Calculated properties

At the DFT (r2SCAN) level, LaNiRhZn intermetallic in R3m shows an interband imaginary permittivity ε″ at 0.5 eV of 41, an interband imaginary permittivity ε″ at 0.75 eV of 42, an interband imaginary permittivity ε″ at 1 eV of 28, an interband imaginary permittivity ε″ at 1.25 eV of 18, an interband imaginary permittivity ε″ at 1.5 eV of 19 and an interband imaginary permittivity ε″ at 2 eV of 19.
According to DFT (r2SCAN), SrBiO2I in Cmcm (at 300 K) has a 50% thermal conductivity accumulation frequency of 47 cm-1 and a 90% thermal conductivity accumulation frequency of 330 cm-1.
According to r2SCAN+rVV10, C6S4I4 in P-1 has a calculated direct band gap with SOC of 1.27 eV.
According to DFT (r2SCAN), Zr2MoIn in P4/mmm has a K0 of 123 GPa.
At the PET-OMAD-S (machine-learned potential) level, GaIn5N5As in P3m1 shows a ΔHf of 0.01 eV/atom.
At the DFT (r2SCAN) level, LaTi2Pd2 intermetallic in C2/m shows a magnetization M of 0.00 μB/atom.
According to DFT (r2SCAN), the (1 1 2) facet of tricopper silicide (Cu3Si) in I4/mmm (outermost layer Cu3Si, subsurface Cu3Si) has a workfunction of 4.93 eV.
According to r2SCAN+rVV10, I-42d zinc tin phosphide (110)/Cmcm indium(I) bromide (110) has an ideal work of separation (W_sep) of 0.693 J m-2, a minimum interfacial distance of 2.54 Å and an interfacial dipole shift of 1.12 eV.
According to r2SCAN+rVV10, Bi2Y4PTe in P2/m has a C44 of 59.9 GPa, a C55 of 58.1 GPa, a C66 of 44.5 GPa, a C15 of -18.8 GPa, a C25 of 20.3 GPa and a C35 of -0.1 GPa.
At the r2SCAN with spin–orbit coupling level, n-type carriers in calcium indium arsenide (CaIn2As2) in R-3m (remark: The undoped crystal's own electrons and holes change the coefficient by 10 μV/K or more up to 10¹⁸ per cm³ at 600 K and up to 10¹⁹ at 900 K, and the second set's often at heavier doping and lower temperature too. Those values hang on the gap, and on giving electrons and holes the same relaxation time. r2SCAN usually makes a gap too narrow. HSE06 gives these bands a gap of 0.44 eV) shows a Seebeck coefficient α for a doping density of 1e+18/cm³ at 900 K of -94 μV/K, a Seebeck coefficient α for a doping density of 1e+19/cm³ at 900 K of -277 μV/K and a Seebeck coefficient α for a doping density of 1e+20/cm³ at 900 K of -171 μV/K.
At the r2SCAN+rVV10 shifted to the HSE06 gap level, AgF2 in Cmce shows a long-wavelength limit of the optical refractive index n∞ of 2.13, a high-frequency dielectric constant of 4.53, a RI at 589 nm of 2.45, a long-wavelength birefringence of 0.659, a birefringence Δn at 589 nm of 1.045 and a photon energy hν at the 1 per micron onset of direct absorption of 2.75 eV.
According to GW (G0W0@r2SCAN), silver indium aluminum selenide (Ag2InAlSe4) in I-4 has a quasi-particle pole strength at the valence band top of 0.76 and a quasiparticle residue at the bottom of the conduction band of 0.80.
At the PET-OMAD-S (machine-learned potential) level, MgV2S6 in C2/m shows a θD^el of 314.6 K.
At the DFT (r2SCAN) level, half-Heusler TiNiPb in F-43m shows a ΔE_hull of 0.0 meV/atom, a cohesive energy per atom of 4.35 eV/atom, a crystal density of 9.64 g/cm^3 and a ΔHf (incl. SOC) of -0.300 eV/atom.
At the DFT-PBEsol level, AgLiSO4 in I-4 shows an electron effective mass m* of 0.61 m0.
According to TM, LuScN2 in P3m1 has a N(E) within ~0.4 eV of EF of 0.044 states/eV per atom.